First-principles data

We ran r²SCAN on ordered In₀.₅Al₀.₅N (Pmc2₁) and found that its temperature coefficient of the conduction band edge at 300 K (fixed lattice) is -0.13 meV/K, its zero-point renormalization of the conduction band minimum at fixed lattice parameters is -74 meV and its conduction band edge shift at 300 K (fixed lattice) is -95 meV.

We ran r²SCAN on arsenopyrite-type RuSbS and found that its temperature coefficient of the valence band edge at 300 K (fixed lattice) is 0.17 meV/K, its zero-point shift ΔE_VBM without lattice expansion is 37 meV and its VB edge energy shift ΔE_v at 300 K excluding lattice expansion is 67 meV.

When monoclinic Dy2O3 (C2/m) is calculated with r²SCAN, the temperature coefficient of the valence band edge at 300 K (fixed lattice) is 0.39 meV/K, the zero-point shift ΔE_VBM without lattice expansion is 270 meV and the VB edge energy shift ΔE_v at 300 K excluding lattice expansion is 330 meV.

We ran r²SCAN on 2H-tungsten telluride (P6₃/mmc) and found that its temperature coefficient of the valence band edge at 300 K (fixed lattice) is 0.11 meV/K, its zero-point shift ΔE_VBM without lattice expansion is 8 meV and its VB edge energy shift ΔE_v at 300 K excluding lattice expansion is 34 meV.

When TeSe (P1) is calculated with r²SCAN, the temperature coefficient of the conduction band edge at 300 K (fixed lattice) is -0.27 meV/K, the zero-point renormalization of the conduction band minimum at fixed lattice parameters is -23 meV and the conduction band edge shift at 300 K (fixed lattice) is -87 meV.

We ran r²SCAN on ordered Mg₀.₅Zn₀.₅Se (P-4m2) and found that its temperature coefficient of the conduction band edge at 300 K (fixed lattice) is -0.26 meV/K, its zero-point renormalization of the conduction band minimum at fixed lattice parameters is -37 meV and its conduction band edge shift at 300 K (fixed lattice) is -94 meV.

When TeO3 (R-3c) is calculated with r²SCAN, the temperature coefficient of the valence band edge at 300 K (fixed lattice) is 0.44 meV/K, the zero-point shift ΔE_VBM without lattice expansion is 270 meV and the VB edge energy shift ΔE_v at 300 K excluding lattice expansion is 342 meV.